DFT results

| compound | space group | experiment | theory | calculated band gap E<sub>g</sub> [eV] |
|---|---|---|---|---|
| Li<sub>2</sub>ZnGeSe<sub>4</sub> | I-42m, no. 121 | Li2ZnGeSe4 (monoclinic, Pc): band gap = 1.86 eV | HSE | 2.28 |